Calculations on Li₃CoO₄ (Cmmm, no. 65) with r2SCAN+U yield a largest atomic moment of 1.38 μB, a magnetisation of 0.00 T and a lead of parallel spins over the best other order of -13 meV per magnetic atom.
With DFT (r2SCAN), we obtain for Cr(OH)₂ (C2/m, no. 12) a largest atomic moment of 3.06 μB, a magnetisation of 0.00 T and a lead of parallel spins over the best other order of -33 meV per magnetic atom.
With DFT (r2SCAN), we obtain for Sr₂MnP₂ (Ibam, no. 72) a largest atomic moment of 3.84 μB, a magnetisation of 0.00 T and a lead of parallel spins over the best other order of -264 meV per magnetic atom.
With DFT (PBE), we obtain for Mn₂RuP₂ (P4₂/nmc, no. 137) a largest atomic moment of 2.36 μB, a magnetisation of 0.90 T, a size of the spin polarisation at Fermi level of 5 % and a lead of parallel spins over the best other order of 24 meV per magnetic atom.